First-principles data

According to DFT (r2SCAN), MgSn(BO3)2 [R-3c, No. 167] has a total magnetic moment per formula unit of 0.00 μB. At the DFT (r2SCAN) level, the aluminum rhenium oxide AlRe2O6 [P21/c, No. 14] shows a total magnetic moment per formula unit of 0.00 μB. At the DFT (r2SCAN) level, Zr3O [R-3] shows a total magnetic moment per formula unit of 0.00 μB. At the DFT (PBEsol) level, the Th-Cu-Ga compound ThCu6Ga6 [Immm, No. 71] shows a total magnetic moment per formula unit of 0.00 μB. At the DFT (PBE) level, Tl3GaCl5 [P-3] shows a total magnetic moment per formula unit of 0.00 μB. At the r2SCAN+U level, Na3Li3Fe2F12 [Ia-3d] shows a total magnetic moment per formula unit of 0.00 μB. According to r2SCAN+rVV10, CaCuO2Br [Cmcm] has a total magnetic moment per formula unit of 0.00 μB. According to HSE06+D3, the zinc gallium selenide ZnGa4Se5 [P3m1, No. 156] has a total magnetic moment per formula unit of 0.00 μB.